silver lead pyrophosphate (P-1) was studied in r²SCAN, where its modulus of rigidity (G) equals 11.5 GPa, its Young's modulus of elasticity equals 31.1 GPa, its Poisson ratio equals 0.36, its density equals 5.93 g/cc, its hydrostatic bulk modulus equals 28.8 GPa and its universal anisotropy equals 5.9.

Ca2Zr7O16 (P-1) was studied in r²SCAN, where its cell volume per atom equals 12.2 Å³ per atom.

Within r2SCAN+U, V8ZnMg3O16 (C2) is found to have a linear pressure coefficient of E_g of -7.4 meV/GPa, a theoretical hydrostatic deformation potential of the gap (dE_g/dlnV) of 1.33 eV, a log-log slope of magnetic moment versus volume of 0.25 and a hydrostatic bulk modulus of 179 GPa.

Al2GaP3 (I-4m2) (0.5 GPa) was studied in r²SCAN, where its cell volume per atom equals 20.3 Å³ per atom.

Within r²SCAN, Bi2Pd3Mg2 (R3m) is found to have a real part of the dielectric constant at a wavelength of 633 nm of 7.0 and an optical dielectric constant (imaginary part, 633 nm) of 16.

Sn4SrNa2 (C2/c) was studied in r²SCAN, where its Sr 4d partial density of states at the Fermi level per eV per Sr atom equals 0.10, its Sn 5s partial density of states at the Fermi level per eV per Sn atom equals 0.014 and its Sn 5p partial density of states at the Fermi level per eV per Sn atom equals 0.094.

Within HSE, C18H17Cl2NO5 (P1) is found to have a theoretical smallest direct gap of 2.44 eV and a theoretical band gap in the presence of spin-orbit coupling of 2.44 eV.

Y2La2O4TeSe (Amm2) (+1% biaxial strain parallel to (001)) was studied in GAM, where its ε_∞ (isotropic average) equals 7.016 and its direction-averaged n(0) equals 2.649.

Within r²SCAN, Cu2Co2Ca3As4 (P-3m1) is found to have a density of electronic states at ε_F of 0.32 per eV per atom.

terbium nitride (Fm-3m) was studied in r2SCAN + spin-orbit coupling (remark: The undoped crystal's own electrons and holes change the coefficient by 10 μV/K or more up to 10¹⁹ per cm³ at 600 K and up to 10²⁰ at 900 K, and the second set's often at heavier doping and lower temperature too. Those values, of which some even have their sign reversed, hang on the gap, and on giving electrons and holes the same relaxation time. r2SCAN usually makes a gap too narrow. In the DFT code and without spin-orbit coupling, HSE06 gives these bands a gap of 0.79 eV), where its intrinsic σ/τ at room temperature equals 0.0076 ×10¹⁸ per Ω m s, its intrinsic σ/τ at 600 K equals 0.42 ×10¹⁸ per Ω m s and its intrinsic σ/τ at 900 K equals 2.2 ×10¹⁸ per Ω m s.

AgLaOSe (P4/nmm) (-2% [001] uniaxial strain) was studied in HSE, where its lowest zone-center optical phonon frequency (negative if imaginary) equals 46.87 cm-1.

Pt2FeV (P4/mmm) was studied in r²SCAN, where its magnetic moment on the vanadium atom equals -2.06 μB, its magnetic moment on the iron atom equals 3.12 μB and its magnetic moment on the platinum atom equals 0.16 μB.

Within r2SCAN+U, BaCaTiF7 (P21/c) is found to have a magnetic moment on the titanium atom of 0.70 μB.

Within r²SCAN, Zn15Mg2Y2 (R-3m) is found to have a spectral extent of optical hyperbolicity of 0.00 eV and an absorptive part ε_2 of the interband dielectric function averaged from 800 to 2500 nm of 49.

Within MS2, Re5V3 (P4/mmm) is found to have an electronic DOS in a window of about ±0.2 eV centered on the Fermi energy of 0.748 states/eV per atom.

Within SevenNet-l3i5 (machine-learned potential), Zn3AuPt4 (I4/mmm) is found to have a cell volume per atom of 15.2 Å³ per atom.

Within HSE, Al on Hf's site next to Nb on Hf's site in monoclinic HfO2 (P21/c) is found to have an E_b ((Al_Hf–Nb_Hf)^+ from Al_Hf^0 + Nb_Hf^+, positive = bound) of 0.20 eV, an E_b ((Al_Hf–Nb_Hf)^0 from Al_Hf^- + Nb_Hf^+, positive = bound) of 0.43 eV, an E_b ((Al_Hf–Nb_Hf)^- from Al_Hf^- + Nb_Hf^0, positive = bound) of 0.08 eV and an E_b ((Al_Hf–Nb_Hf)^2- from Al_Hf^- + Nb_Hf^-, positive = bound) of -0.11 eV.

Within r²SCAN, gold-site gallium (Ga_Au) (5-fold site) in AlZn4Au3Sr2 (C222) (site fraction 1/9) (remark: doubtful: the cells may differ in a second way, such as a distortion that only some of them made, so their differences needn't come from the stated change) is found to have an electronic DOS in a window of about ±0.4 eV centered on the Fermi energy of 0.417 states/eV per atom.

Within r²SCAN, rhodium dioxide (Pa-3) is found to have an electric field gradient (EFG) V_zz at rhodium nuclei of -5.14 ×10²¹ V/m², an asymmetry parameter of the electric field gradient at Rh of 0.00, an electric field gradient (EFG) V_zz at oxygen nuclei of -8.64 ×10²¹ V/m², an asymmetry parameter of the electric field gradient at O of 0.00, a size of the O NMR quadrupolar coupling C_Q of 5.35 MHz and a highest O NQR frequency of 1.60 MHz.

Within r2SCAN+U, manganese dioxide (Pbcn) is found to have an electron effective mass along b of 0.83 m0, an electron effective mass along [100] of 0.85 m0 and an electron effective mass along c of 2.4 m0.

Within HSE03, CrHf4N4 (I4/m) is found to have a theoretical E_g of 0.00 eV.

Within HSE, MnRuLaSi2 (I-4m2) is found to have an electronic DOS in a window of about ±0.2 eV centered on the Fermi energy of 0.248 states/eV per atom, a DOS spin polarization near E_F of 21.26 % and a largest on-site spin moment of 3.591 μB.

Pd14TaSc (P4/mmm) was studied in r²SCAN, where its density of states at the Fermi level with spin-orbit coupling equals 0.89 per eV per atom.

Within r²SCAN, a (01-15)-oriented surface of Ga3Ni2Ge (R3m) (nonmagnetic calculation) is found to have an E_surf of 1.28 J/m2.

Ca5AuGa4 (P4/mmm) was studied in r²SCAN (remark: metallic, and in good metals electrons carry most of the heat), where its B/G equals 1.57, its speed of sound (longitudinal) equals 4.21 km s⁻¹, its v_t equals 2.47 km s⁻¹, its mean acoustic wave velocity equals 2.74 km s⁻¹, its θ_D equals 282 K and its κ_L,min equals 0.61 W/(m K).

a KErTe2(0001) [R-3m]/Sr3As4(010) [Fdd2] stack was studied in r2SCAN+rVV10, where its work of interfacial separation equals 0.53 J/m2, its minimum interfacial distance equals 3.15 Å and its interface dipole equals -1.99 eV.

Within r2SCAN + spin-orbit coupling, C8H7N3 (P21/c) is found to have a spin splitting ΔE_VB of 0.00 meV, a valence-band linear Rashba/Dresselhaus spin-splitting coefficient of 0.00 eV Å, a conduction-band spin splitting of 0.00 meV and a conduction-band spin-splitting constant α of 0.00 eV Å.

Within r²SCAN, the TiB/α-Ga2O3(11-20) interface is found to have an areal energy density of the interface of -2.72 J/m2.

Al4PdRu3 (Pmmm) was studied in r²SCAN, where its modulus of rigidity (G) equals 118 GPa, its Young's modulus of elasticity equals 298 GPa, its Poisson ratio equals 0.26, its density equals 8.01 g/cc, its hydrostatic bulk modulus equals 209 GPa and its universal anisotropy equals 0.02.

Within r2SCAN+rVV10, a Dy(0001) [P63/mmc]/Hf(0001) [P63/mmc] stack is found to have a work of interfacial separation of 2.99 J/m2, a minimum interfacial distance of 3.03 Å and a contact potential difference of -1.26 eV.

Pd4Ti2HfSb4 (I-42m) (calculated at 300 K) was studied in r²SCAN, where its grain-interior phonon thermal conductivity parallel to a at 100 nm grain size equals 4.0 W/(m K), its lattice thermal conductivity along the b axis within a single 100 nm grain equals 4.0 W/(m K) and its κ_L along c in a single 100 nm grain equals 3.9 W/(m K).

CdAu3Rb4 (Pmm2) was studied in r²SCAN, where its absorptive part ε_2 of the interband dielectric function averaged from 800 to 2500 nm equals 3.5.